Computed values

the Bethe-Salpeter equation (on r2SCAN's bands) run on Tl3NbS4 (space group #217) finished: binding energy of the lowest singlet exciton by the Bethe-Salpeter equation = 0.214 eV, height of the lowest singlet exciton above the lowest triplet = 186.5 meV, best-polarised oscillator strength of the first bright exciton = 0.8 per nm³, total oscillator strength of the first bright exciton = 0.80 per nm³, separation of the lowest singlet from the first that isn't dark = 0.000 meV, height of the first bright exciton above the lowest singlet = 0.000 meV
PET-OMAD-S+D3(BJ) (machine-learned potential) run on Na2AuCuSe2 (space group #12) finished: formation energy = -0.44 eV/atom
DFT-r2SCAN run on Ba2CoRhGa6 (space group #166) finished: formation energy = -0.50 eV/atom
DFT-r2SCAN run on NbPd9Ga2 (space group P4/mmm) finished: states at the Fermi level = 0.38 per eV per atom
r2SCAN+rVV10 run on Cu3TaTe2Se2 (space group #35), T/K = 600 finished: lattice thermal conductivity within one 100 nm grain (a) = 1.6 W/(m K), lattice thermal conductivity within one 100 nm grain (b) = 1.4 W/(m K), lattice thermal conductivity within one 100 nm grain (c) = 1.4 W/(m K)
r2SCAN+rVV10 run on Ba3Ag4Bi4 (space group #71) finished: electrons per atom (filled shells, Ba 5p) = 6.0, band centre from the Fermi level (filled shells, Ba 5p) = -13.91 eV, electrons per atom (filled shells, Ag 4d) = 9.9, band centre from the Fermi level (filled shells, Ag 4d) = -4.76 eV, electrons per atom (filled shells, Bi 6s) = 1.8, band centre from the Fermi level (filled shells, Bi 6s) = -10.84 eV
DFT-r2SCAN run on YPd4Sn3 (space group #6) finished: interband ε2 (0.5 eV) = 83, interband ε2 (0.75 eV) = 49, interband ε2 (1 eV) = 45, interband ε2 (1.25 eV) = 34, interband ε2 (1.5 eV) = 25, interband ε2 (2 eV) = 16
DFT-r2SCAN run on Li4WO5 (space group P-1) finished: electronic permittivity = 3.69, ionic permittivity = 15.0, refractive index = 1.92, birefringence = 0.101, reflectance below the gap = 0.100, electronic polarisability = 9.99 Å³ per formula unit
DFT-HSE06 run on CdSe (cadmium selenide) (space group #186), substitutional Gd impurity at the Cd site, Wyckoff position 2a (0, 0, 0) (remark: 4f levels left out) finished: transition level above valence band (+1/0) = 1.54 eV, transition level below conduction band (+1/0) = 0.02 eV
r2SCAN+rVV10 with HSE06 band edges run on Ba3TiS5 (001) [I4/mcm] covered by CsCl (110) [Pm-3m], fit 2 finished: valence offset (film less substrate) = -2.74 eV, conduction offset (film less substrate) = 1.64 eV
r2SCAN+D3(BJ) run on TaSeS (space group #160), periodic 1/1 multilayer finished: volume = 20.7 Å³/atom
DFT-r2SCAN run on Ac2HfN2Se2 (space group #139) finished: electron density of states mass = 0.92 m_e, effective density of conduction states at 300 K = 2.2e+19 per cm³, distance to the next conduction band = 0.00 eV, hole mass = 0.50 m_e, hole density of states mass = 0.97 m_e, effective density of valence states at 300 K = 2.4e+19 per cm³